Si0.71875Ge0.28125/Ge on Si0.25Ge0.75(001) was studied in HSE06+SOC, where its conduction-band edge of Ge above that of Si0.71875Ge0.28125 equals 0.498 eV, its valence-band edge of Si0.71875Ge0.28125 above that of Ge equals -0.520 eV, its computed E_g(Si0.71875Ge0.28125) equals 0.725 eV and its computed E_g(Ge) equals 0.704 eV. Al0.9375Ga0.0625P0.0625Sb0.9375/MgS0.4375Se0.0625Te0.5 on AlSb(110) was studied in HSE06+SOC (remark: this method failed a lab check: barrier for electrons), where its conduction-band edge of MgS0.4375Se0.0625Te0.5 above that of Al0.9375Ga0.0625P0.0625Sb0.9375 equals -0.249 eV.